SrPtTeO₆ (No. 149)
functional: N12
static dielectric constant: 9